r²SCAN+rVV10 with HSE06 band edges gives BaHfN2(001) [P4/nmm] on GaGeTe(0001) [R-3m] a valence band offset Ev(BaHfN2) − Ev(GaGeTe) of 0.23 eV and a conduction band offset Ec(BaHfN2) − Ec(GaGeTe) of 1.57 eV.
HSE predicts that lanthanum tin nitride (LaSnN) (space group P4/nmm) has a lowest zone-centre optic mode frequency (negative when imaginary) of 20.19 1/cm.
r²SCAN with HSE06 band edges predicts that Be on B's site in NaBS2O8 (space group P2/c) (in the growth that favours it most) (remark: further charges may be stable) has a formation energy at the VBM for charge state 0 of 1.00 eV and a formation energy at the VBM for charge state -1 of 3.46 eV.
r²SCAN gives intermetallic CoNi2Ga4 (space group I4/mmm) an ε″ (interband, 0.5 eV) of 21, an ε″ (interband, 0.75 eV) of 17, an ε″ (interband, 1 eV) of 17, an ε″ (interband, 1.25 eV) of 11, an ε″ (interband, 1.5 eV) of 11 and an ε″ (interband, 2 eV) of 13.